Calculated properties

formula	symmetry	method	result
tetragonal InGaSb2(112) [zincblende (110)] with an orthorhombic BaPbO3(121) overlayer	-	r²SCAN+rVV10	work of separation 1.93 J/m²; shortest distance across 1.83 Å
alumotantite (aluminium tantalate)	-	r2SCAN	elongation of the equilibrium shape 1.07; flatness of the equilibrium shape 1.02; share of the equilibrium shape on its main form of face 28 %; mean surface energy of the equilibrium shape 1.448 J/m²; formation energy of a 5 nm particle -3.103 eV per atom; sphericity of the equilibrium shape 0.93
monoclinic DyTbTl2Se4	P2/m, No. 10	r²SCAN+rVV10	nearest neighbours (Dy–Se) 2.86 Å; nearest neighbours (Tb–Se) 2.87 Å; nearest neighbours (Tl–Se) 3.28 Å
cubic AgNi6Y12	Im-3, No. 204	r2SCAN	log moment slope with log volume 1.89; hydrostatic bulk modulus 55.5 GPa